formula & symmetry & theory & result \\
\hline
Sb$_3$ScTe$_6$ & R$\bar{3}$m, #166 & r2SCAN+rVV10 & unsigned quadrupole coupling constant (QCC) of Sb 35.1 MHz; frequency of the uppermost Sb NQR line 9.51 MHz \\
CoRuSi & P4/nmm & DFT (r2SCAN) & unsigned quadrupole coupling constant (QCC) of Ru 106 MHz; frequency of the uppermost Ru NQR line 31.8 MHz; electric field gradient V$_{zz}$ at Si -1.68 ×10²¹ V/m²; asymmetry parameter of the electric field gradient at Si 0.00 \\
CdSnAsP & I212121 & r2SCAN+rVV10 & unsigned quadrupole coupling constant (QCC) of As 115 MHz; frequency of the uppermost As NQR line 62.3 MHz; electric field gradient V$_{zz}$ at P -6.12 ×10²¹ V/m²; asymmetry parameter of the electric field gradient at P 0.74 \\
BaCaLa$_2$Rh & P4/mmm, #123 & DFT (r2SCAN) & unsigned quadrupole coupling constant (QCC) of Ca 6.23 MHz; frequency of the uppermost Ca NQR line 1.33 MHz; electric field gradient V$_{zz}$ at La -5.92 ×10²¹ V/m²; asymmetry parameter of the electric field gradient at La 0.67; unsigned quadrupole coupling constant (QCC) of La 29.5 MHz; frequency of the uppermost La NQR line 6.01 MHz \\
BCa$_2$P$_2$Ru$_2$ & C2/m, #12 & DFT (r2SCAN) & unsigned quadrupole coupling constant (QCC) of Ru 51.8 MHz; frequency of the uppermost Ru NQR line 15.5 MHz; electric field gradient V$_{zz}$ at B -2.03 ×10²¹ V/m²; asymmetry parameter of the electric field gradient at B 0.29; unsigned quadrupole coupling constant (QCC) of B 1.99 MHz; frequency of the uppermost B NQR line 1.01 MHz \\
PdBiSb & P4/nmm & r2SCAN+rVV10 & unsigned quadrupole coupling constant (QCC) of Bi 180 MHz; frequency of the uppermost Bi NQR line 30.0 MHz; electric field gradient V$_{zz}$ at Sb -7.46 ×10²¹ V/m²; asymmetry parameter of the electric field gradient at Sb 0.00; unsigned quadrupole coupling constant (QCC) of Sb 98.0 MHz; frequency of the uppermost Sb NQR line 29.4 MHz \\
C8H20N6NiS2 & P-1 & r2SCAN+rVV10 & unsigned quadrupole coupling constant (QCC) of S 31.2 MHz; frequency of the uppermost S NQR line 15.9 MHz \\
Ag$_4$Ba$_2$MgZn$_3$ & P$\bar{4}$m2, #115 & DFT (r2SCAN) & unsigned quadrupole coupling constant (QCC) of Mg 3.14 MHz; frequency of the uppermost Mg NQR line 0.943 MHz \\
Ni$_2$PdRu & P4/mmm, #123 & DFT (r2SCAN) & unsigned quadrupole coupling constant (QCC) of Ru 4.42 MHz; frequency of the uppermost Ru NQR line 1.33 MHz; electric field gradient V$_{zz}$ at Pd 1.74 ×10²¹ V/m²; asymmetry parameter of the electric field gradient at Pd 0.00; unsigned quadrupole coupling constant (QCC) of Pd 27.8 MHz; frequency of the uppermost Pd NQR line 8.33 MHz \\
eta-NNi$_2$Ti$_4$ & - & DFT (r2SCAN) & unsigned quadrupole coupling constant (QCC) of N 0.162 MHz; frequency of the uppermost N NQR line 0.121 MHz \\
GeLaNi$_2$ & P6$_3$/mmc, #194 & DFT (r2SCAN) & unsigned quadrupole coupling constant (QCC) of Ni 17.8 MHz; frequency of the uppermost Ni NQR line 8.91 MHz; electric field gradient V$_{zz}$ at Ge 7.24 ×10²¹ V/m²; asymmetry parameter of the electric field gradient at Ge 0.00; unsigned quadrupole coupling constant (QCC) of Ge 34.3 MHz; frequency of the uppermost Ge NQR line 5.71 MHz \\
NTiZr$_2$ & Immm, #71 & DFT (r2SCAN) & unsigned quadrupole coupling constant (QCC) of Ti 53.2 MHz; frequency of the uppermost Ti NQR line 11.4 MHz; electric field gradient V$_{zz}$ at N -1.79 ×10²¹ V/m²; asymmetry parameter of the electric field gradient at N 0.20; unsigned quadrupole coupling constant (QCC) of N 0.883 MHz; frequency of the uppermost N NQR line 0.707 MHz \\
CsHgScSe$_3$ & Cmcm, #63 & r2SCAN+rVV10 & unsigned quadrupole coupling constant (QCC) of Sc 13.4 MHz; frequency of the uppermost Sc NQR line 2.88 MHz \\
CsRb2MgF5 & Immm & DFT (r2SCAN) & unsigned quadrupole coupling constant (QCC) of Rb 17.0 MHz; frequency of the uppermost Rb NQR line 8.54 MHz; electric field gradient V$_{zz}$ at Mg 0.57 ×10²¹ V/m²; asymmetry parameter of the electric field gradient at Mg 0.45; unsigned quadrupole coupling constant (QCC) of Mg 2.75 MHz; frequency of the uppermost Mg NQR line 0.796 MHz \\
LaClF2 & Cmcm & DFT (r2SCAN) & unsigned quadrupole coupling constant (QCC) of Cl 10.6 MHz; frequency of the uppermost Cl NQR line 5.92 MHz; electric field gradient V$_{zz}$ at F -2.83 ×10²¹ V/m²; asymmetry parameter of the electric field gradient at F 0.26 \\
CuF$_{20}$Sb$_2$Xe$_4$ & I$\bar{4}$, #82 & r2SCAN+U+rVV10 & unsigned quadrupole coupling constant (QCC) of Xe 702 MHz; frequency of the uppermost Xe NQR line 351 MHz \\
CoRuAs4 & P2/m & DFT (r2SCAN) & unsigned quadrupole coupling constant (QCC) of Ru 176 MHz; frequency of the uppermost Ru NQR line 47.8 MHz \\
Ti4AuGeN2 & P-6m2 & DFT (r2SCAN) & unsigned quadrupole coupling constant (QCC) of N 0.070 MHz; frequency of the uppermost N NQR line 0.053 MHz \\
Cu$_4$HfZn$_4$ & I4/mmm, #139 & DFT (r2SCAN) & unsigned quadrupole coupling constant (QCC) of Cu 11.4 MHz; frequency of the uppermost Cu NQR line 5.81 MHz; electric field gradient V$_{zz}$ at Zn 2.04 ×10²¹ V/m²; asymmetry parameter of the electric field gradient at Zn 0.84; unsigned quadrupole coupling constant (QCC) of Zn 6.03 MHz; frequency of the uppermost Zn NQR line 1.64 MHz \\
CaGaGe$_5$Mn$_6$ & P$\bar{6}$m2, #187 & DFT (r2SCAN) & unsigned quadrupole coupling constant (QCC) of Mn 42.8 MHz; frequency of the uppermost Mn NQR line 12.7 MHz; electric field gradient V$_{zz}$ at Ga -13.9 ×10²¹ V/m²; asymmetry parameter of the electric field gradient at Ga 0.16; unsigned quadrupole coupling constant (QCC) of Ga 57.6 MHz; frequency of the uppermost Ga NQR line 28.9 MHz \\
LaAuGe & P-6m2 & DFT (r2SCAN) & unsigned quadrupole coupling constant (QCC) of Ge 26.6 MHz; frequency of the uppermost Ge NQR line 4.43 MHz \\
GeNiRhTi & I$\bar{4}$m2, #119 & DFT (r2SCAN) & unsigned quadrupole coupling constant (QCC) of Ni 9.02 MHz; frequency of the uppermost Ni NQR line 4.51 MHz; electric field gradient V$_{zz}$ at Rh -1.50 ×10²¹ V/m²; asymmetry parameter of the electric field gradient at Rh 0.00; electric field gradient V$_{zz}$ at Ge 6.65 ×10²¹ V/m²; asymmetry parameter of the electric field gradient at Ge 0.00 \\
EuAuAl & Pnma & DFT (r2SCAN) & unsigned quadrupole coupling constant (QCC) of Al 3.24 MHz; frequency of the uppermost Al NQR line 0.893 MHz \\
Ba$_2$O$_7$V$_2$ & C2/m, #12 & DFT (r2SCAN) & unsigned quadrupole coupling constant (QCC) of V 3.54 MHz; frequency of the uppermost V NQR line 0.757 MHz \\